YNiP in No. 194 by r2SCAN meta-GGA -> unit cell volume 100.9 Å³, number of formula units Z 2
InGa₄PAs₄ in No. 160 by r2SCAN meta-GGA -> unit cell volume (hexagonal axes, 30 atoms) 700.1 Å³